First-principles data

tetragonal O4TaV (#109); DFT-PBEsol; net moment: 2.00 μB/formula unit
rhombohedral Cl6MnNa2Sn (#146); rSCAN (remark: other calculations of this phase find no net moment); magnetic moment: 5.0 μB per formula unit
Li4FeAl3O8 (R-3m); PBE+U (remark: another spin order may be lower); magnetic moment per formula unit: 4.99 μB
Fe2P2O7 (P21/c); DFT (r2SCAN) (remark: other calculations of this phase find no net moment); magnetic moment per formula unit: 8.00 μB
MgHgTe2 (R3m); HSEsol; net moment: 0.00 μB/formula unit
rhombohedral Br6CaCr (#148); BEEF-vdW (remark: another spin order may be lower); magnetic moment: 2.00 μB per formula unit
hexagonal Na2Te2 (#194); hybrid DFT (HSE06); magnetic moment per formula unit: 0.00 μB
cubic CCo6In2N (#225); PBEsol+SOC (remark: another spin order may be lower); M_tot per f.u.: 4.45 Bohr magnetons
CsScMnCl6 (P312); DFT-PBEsol; total spin moment: 5.00 μB per formula unit
orthorhombic Ag3PS4 (#31); DFT (r2SCAN); magnetic moment: 0.00 μB per formula unit
orthorhombic perovskite O3RhTb; DFT (r2SCAN) (remark: 4f moments left out); total magnetic moment: 0.00 μB/formula unit
GaAsSe (Pnma); DFT (r2SCAN); magnetic moment per formula unit: 0.00 μB
CaCu5-type Co5Y; LDA (VWN); net moment per formula unit: 6.60 μB
orthorhombic CaCd2Zn3 (#65); DFT (r2SCAN); net moment per formula unit: 0.00 μB
tetragonal Gd2Pd3RhSn2 (#115); DFT-PBE; magnetic moment: 0.00 μB per formula unit
K2TlSbTe3 (P213); DFT-PBEsol; net moment per formula unit: 0.00 μB
SiC (P3m1); DFT (r2SCAN); net magnetic moment: 0.00 μB per formula unit
orthorhombic Co3Ta (#69); LDA (VWN) (remark: another spin order may be lower); net magnetic moment: 2.06 μB/formula unit
cubic Mg6Ni16Si7 (#225); DFT (r2SCAN); total magnetic moment: 0.00 μB per formula unit
orthorhombic AlBa4FeNb2O12 (#38); DFT-PBE (remark: another spin order may be lower); total spin moment per formula unit: 5.0 μB
Y2C3 (I-43d); DFT (r2SCAN); net moment: 0.00 μB/formula unit
tetragonal Co3Cu (#123); DFT-PBE (remark: another spin order may be lower); magnetic moment: 4.95 μB/formula unit
monoclinic CaCu2Ge2Na2Se6 (#5); r2SCAN+rVV10; total magnetic moment: 0.00 μB/formula unit
tetragonal H2MgRa2S2 (#115); hybrid DFT (HSE06); total spin moment per formula unit: 0.00 μB
orthorhombic Cd2N3Ta (#36); B3LYP; total magnetic moment per formula unit: 0.00 μB
PtThO4 (P21212); r2SCAN+rVV10; magnetic moment: 0.00 μB per formula unit
trigonal Cl6K2Tc (#164); r2SCAN+rVV10; total magnetic moment: 0.00 μB/formula unit
B2 IrLu (#221); revPBE; total magnetic moment: 0.00 μB per formula unit
orthorhombic BrNSrZn (#63); DFT (r2SCAN); total magnetization: 0.00 μB per formula unit
CsThI2Cl3 (Imma); DFT (r2SCAN); magnetic moment per formula unit: 0.00 μB
VO (Pmmn); r2SCANh; magnetic moment: 0.00 μB per formula unit
hexagonal Cl3CsMg (#194); DFT (r2SCAN); total spin moment: 0.00 μB/formula unit